When MgGa in I41/a is calculated with DFT (r2SCAN), the crystal density is 4.13 g/cc, the signed distance to the hull of all other phases (positive above) is 6 meV/atom, the E_coh per atom is 2.44 eV/atom and the total DOS at the Fermi energy is 0.30 per eV per atom.
We ran r²SCAN+rVV10 on rhombohedral Ta15VW16O87Se in R3m and found that its crystal density is 6.44 g/cc and its E_coh per atom is 6.85 eV/atom.